Computed values

Compound	Space group	Method	Lowest principal value of ρ_e-ph at room temperature from r2SCAN with any correction for spin-orbit interaction [μΩ-cm]
LaCoSiN	P4/nmm	DFT-r2SCAN	32.61